First-principles data

Q: What does r2SCAN give for cubic Al₁₂Mo (space group Im3̄, no. 204)?
A: The single-axis rms displacement u_rms (Mo, 0 K) is 0.031 Å and the single-axis rms displacement u_rms (Al, 0 K) is 0.054 Å.

Task: estimate the HSE06 result for a vacancy of Mo next to interstitial H in 2H-MoS2 (space group P63/mmc) (remark: v_Mo–H_i(-3) may not be converged; v_Mo(-3) may not be converged).
Answer: pairing energy (EF at the CBM, positive means attraction) 1.89 eV

Q: What does PBEsol give for Co3Si (space group P63/mmc)?
A: The bulk elastic modulus is 275 GPa.

Q: What does r2SCAN give for orthorhombic SnScAgSeS₂ (space group Cmcm, no. 63)?
A: The elastic constant C44 is 10.5 GPa, the elastic constant C55 is 24.2 GPa and the elastic constant C66 is 24.4 GPa.

Task: estimate the DD-RSH-CAM result for F vacancy in Ca5(BO3)3F (space group Cm).
Answer: E(1+/0) - E_VBM 5.14 eV, E_CBM - E(1+/0) 3.22 eV, E(0/1-) - E_VBM 6.77 eV and E_CBM - E(0/1-) 1.58 eV

Q: What does r2SCAN give for trigonal In₂Ti₄ON (space group P3̄m1, no. 164)?
A: The bulk elastic modulus is 152 GPa.

Q: What does r2SCAN give for rhombohedral Ir₄ZrSc₃ (space group R3̄m, no. 166)?
A: The absorption cross section per unit volume of a small sphere in water from 400 to 700 nm is 19 μm²/μm³ and the absorption cross section per unit volume of a small sphere in water from 700 to 1350 nm is 5.4 μm²/μm³.

Task: estimate the BEEF-vdW result for tetragonal InCuCo (space group I4mm, no. 107) (at 4 gigapascals).
Answer: DOS near EF (about ±0.2 eV) 0.673 states/eV per atom and average Fermi velocity 3.035 10⁵ m/s

Q: What does r2SCAN give for monoclinic GaInPt₂ (space group P2₁/m, no. 11)?
A: The reflectance at a wavelength of 450 nm is 51 %, the reflectance at a wavelength of 550 nm is 52 %, the reflectance at a wavelength of 633 nm is 54 % and the reflectance at a wavelength of 650 nm is 54 %.

Task: estimate the r2SCAN result for tetragonal Cr₃W (space group P4/mmm, no. 123).
Answer: magnitude of ms(W) with SOC 0.67 μ_B and total spin magnetization with SOC 0.13 μB per formula unit

Q: What does r2SCAN give for cubic Mo₄AlSe₈ (space group F4̄3m, no. 216)?
A: The aluminum 3p occupation number per atom is 1.7, the molybdenum 4d occupation number per atom is 5.2, the Mo 4d-band center vs. VBM (occupied states) is -2.49 eV, the selenium 4p occupation number per atom is 4.4 and the Se 4p-band center vs. VBM (occupied states) is -3.40 eV.

Task: estimate the r²SCAN+rVV10 result for HgCd2Se3 (space group Cc).
Answer: atomic volume 28.6 Å3/atom

Q: What does r2SCAN give for tetragonal GaFe₇ (space group I4/mmm, no. 139)?
A: The volume scaling exponent of the magnetic moment is 0.69 and the B is 165 GPa.

Task: estimate the TASK result for Tl2LiAlH6 (space group Fm-3m).
Answer: reciprocal of the direction-averaged inverse hole effective mass 0.463 m_0 and median photon energy hν for optical transitions 6.440 eV

Q: What does PBEsol give for Zn2SSe (space group Pmc21)?
A: The calculated widest DOS gap near the Fermi level EF is 1.467 eV and the calculated highest occupied to lowest unoccupied eigenvalue gap is 1.467 eV.

Q: What does r²SCAN+rVV10 give for orthorhombic PdNaCsSb₂ (space group Cmcm, no. 63)?
A: The minimum Pd–Sb interatomic distance is 2.67 Å, the minimum Na–Pd interatomic distance is 3.00 Å and the minimum Cs–Sb interatomic distance is 3.84 Å.